formula & space group & system & functional & result \\
\hline
orthorhombic La$_{3}$BiO$_{7}$ & #63 & (011) surface plane, 2 O termination above O and 2 O, from the bulk band edges & r2SCAN meta-GGA & surface electron affinity (EA) 4.21 eV \\
CuNi2O4 & Fd-3m & (310) surface & r2SCAN meta-GGA & work function φ 5.73 eV \\
tetragonal Cu$_{2}$VS$_{4}$ & #111 & +1.6% (001) biaxial strain & r2SCAN+D3(BJ) & density of states within about 0.2 eV of the Fermi energy 0.770 states/eV per atom; elastic strain energy 3.614 meV per atom; average in-plane stress (tensile positive) 1.618 GPa \\
tetragonal Fe$_{3}$PtCo$_{4}$ & #123 & - & PET-OMat-S (machine-learned potential) & G$_{VRH}$ 69.87 GPa; VRH Young's modulus 186.7 GPa; ν$_{VRH}$ 0.336; v$_{L}$ (polycrystal) 5.228 km s⁻¹; polycrystalline transverse sound velocity 2.596 km s⁻¹; Θ$_{D}$ (elastic) 379.1 K \\
Lu2TiTa2Si4 & Pnma & - & r2SCAN meta-GGA & formation energy -0.81 eV atom⁻¹ \\
LuNi$_{x}$Co$_{1-x}$O$_{3}$ (x = 0.5) & #62 & random solid solution & r2SCAN+U & average first-neighbour Ni–O interatomic distance 1.96 Å; average first-neighbour Co–O interatomic distance 1.94 Å \\
monoclinic OsO$_{3}$F$_{2}$ & #14 & - & r2SCAN+rVV10 & Os 5d orbital occupancy per atom 4.5; band center ε_5d − E$_{VBM}$ of occupied Os states -5.18 eV; O 2p orbital occupancy per atom 4.4; band center ε_2p − E$_{VBM}$ of occupied O states -2.09 eV; F 2p orbital occupancy per atom 5.5; band center ε_2p − E$_{VBM}$ of occupied F states -2.36 eV \\
trigonal MgIrAsO$_{6}$ & #163 & - & r2SCAN+SOC & local orbital moment on Ir for spin quantisation along the c axis 0.133 μ_B; orbital magnetic moment of iridium with spins along [1 $\bar{1}$ 0] 0.239 μ_B \\
orthorhombic Bi$_{2}$HfF$_{11}$ & #72 & - & r2SCAN meta-GGA & average volume per atom 15.6 Å³ per atom \\
tetragonal Mn$_{2}$TiO$_{4}$ & #95 & - & r2SCAN+U and HSE06 & maximum longitudinal piezoelectric coefficient e$_{33}$* 0.00 C/m²; maximum longitudinal piezoelectric strain constant 0.0 pC/N; largest shear piezoelectric modulus d 0.2 pC/N; unsigned hydrostatic piezo coefficient d$_{h}$ 0.0 pC/N; maximum longitudinal piezoelectric voltage coefficient g$_{33}$* 0.0 mV m/N; maximum piezoelectric coupling k² for the thickness mode 0.0 % \\
monoclinic Hf$_{4}$Zn$_{2}$In$_{5}$ & #10 & - & r2SCAN meta-GGA & elastic tensor component C$_{46}$ 6.0 GPa \\
monoclinic Mg(HSeO$_{3}$)$_{2}$ & #14 & at T = 300 K & r2SCAN meta-GGA & frequency at 50% cumulative lattice thermal conductivity for 100 nm grains 62 cm^-1; frequency at 90% cumulative lattice thermal conductivity for 100 nm grains 233 cm^-1 \\